Computed values

## trigonal ordered Sn0.25Si0.75 in No. 156
DFT (r2SCAN) results
D(E) averaged from about 0.4 eV below to about 0.4 eV above EF: 0.090 states/eV per atom

## W5MoN6 in P3m1, -2% biaxial strain in the (0001) plane
hybrid DFT (HSE06) results
D(E) averaged from about 0.4 eV below to about 0.4 eV above EF: 0.533 states/eV per atom

## Mg2CoAl3 in P63/mmc
DFT (LDA) results
D(E) averaged from about 0.4 eV below to about 0.4 eV above EF: 0.500 states/eV per atom

## tetragonal YIrAsO in No. 129, Sn_Ir center, 1 in every 8 substituted
vdW-DF2 results
D(E) averaged from about 0.4 eV below to about 0.4 eV above EF: 0.341 states/eV per atom

## trigonal Mg3HfCo8 in No. 156, Mg_Co^{0} center (site 4 of 4), supercell of 36 atoms
DFT (r2SCAN) results
D(E) averaged from about 0.4 eV below to about 0.4 eV above EF: 0.787 states/eV per atom
spin polarization near EF: -52.71 %
net magnetic moment of the simulation cell (spin only): 31.73 μ_B
maximum spin magnetic moment on a single atom: 1.725 μ_B

## NbW3S3Se5 in P3m1, at 3 GPa
DFT (LDA) results
D(E) averaged from about 0.4 eV below to about 0.4 eV above EF: 0.234 states/eV per atom

## Ba6Mg7 in R-3m
DFT-PBEsol results
D(E) averaged from about 0.4 eV below to about 0.4 eV above EF: 1.050 states/eV per atom

## hexagonal Ni3Sn in No. 194
DFT (r2SCAN) results
D(E) averaged from about 0.4 eV below to about 0.4 eV above EF: 0.786 states/eV per atom

## monoclinic CeWO4 in No. 15
PBEsol+SOC results
D(E) averaged from about 0.4 eV below to about 0.4 eV above EF: 1.383 states/eV per atom
maximum spin magnetic moment on a single atom: 0.496 μ_B
maximum absolute local orbital moment: 0.496 μ_B

## tetragonal ordered Ba0.5Sr0.5Co2P4 in No. 123
TM results
D(E) averaged from about 0.4 eV below to about 0.4 eV above EF: 0.576 states/eV per atom

## trigonal NbMn3Ga2C2 in No. 156, magnetic moments reversed on every other (11-20) plane
DFT (r2SCAN) results
D(E) averaged from about 0.4 eV below to about 0.4 eV above EF: 0.509 states/eV per atom
maximum spin magnetic moment on a single atom: 2.424 μ_B

## tetragonal Ir5Pt in No. 123
vdW-DF-cx results
D(E) averaged from about 0.4 eV below to about 0.4 eV above EF: 1.068 states/eV per atom

## PbSi6C2Ge5 in R3m
N12 results
D(E) averaged from about 0.4 eV below to about 0.4 eV above EF: 0.084 states/eV per atom

## ZrPd2Al in Immm
AM05 results
D(E) averaged from about 0.4 eV below to about 0.4 eV above EF: 0.588 states/eV per atom

## cubic Y4Ir7Ge6 in No. 229, Sn_Ge center, 8.33% Sn-doped
DFT (r2SCAN) results
D(E) averaged from about 0.4 eV below to about 0.4 eV above EF: 0.344 states/eV per atom

## Ti2Sn in #194, substitutional erbium impurity at the tin site, 25% Er doping
MVS results
remark: doubtful: the cells may be in different spin or electronic states, so their differences needn't come from the stated change
D(E) averaged from about 0.4 eV below to about 0.4 eV above EF: 0.794 states/eV per atom

## tetragonal CrPt5P in No. 123, ISPIN = 1
DFT-PBEsol results
D(E) averaged from about 0.4 eV below to about 0.4 eV above EF: 1.344 states/eV per atom
energy difference ΔE relative to the ferromagnetically initialised solution: 902.5 meV per Cr atom

## tetragonal Ru2VO6 in No. 136, constrained to the Ta2VO6 lattice
MVS results
D(E) averaged from about 0.4 eV below to about 0.4 eV above EF: 0.831 states/eV per atom

## trigonal TiNb3S8 in No. 164, -3% biaxial strain parallel to (0001), zero out-of-plane strain
HSE06+D3(BJ) results
D(E) averaged from about 0.4 eV below to about 0.4 eV above EF: 0.291 states/eV per atom

## orthorhombic CrPd3 in No. 69
HSEsol results
D(E) averaged from about 0.4 eV below to about 0.4 eV above EF: 0.650 states/eV per atom
spin polarization near EF: -11.16 %
maximum spin magnetic moment on a single atom: 3.667 μ_B

## tetragonal Mg5Sc3 in No. 139
SCAN results
D(E) averaged from about 0.4 eV below to about 0.4 eV above EF: 0.807 states/eV per atom

## orthorhombic NbPdSi in No. 62
DFT (r2SCAN) results
D(E) averaged from about 0.4 eV below to about 0.4 eV above EF: 0.530 states/eV per atom

## K3HfTa2O9 in P-3m1, W substituting for Ta, 1 in 6
hybrid DFT (HSE06) results
D(E) averaged from about 0.4 eV below to about 0.4 eV above EF: 0.319 states/eV per atom

## monoclinic Mn2Pt2Ni7 in No. 12
v2-sregTM results
D(E) averaged from about 0.4 eV below to about 0.4 eV above EF: 0.967 states/eV per atom
spin polarization near EF: -37.93 %
maximum spin magnetic moment on a single atom: 3.473 μ_B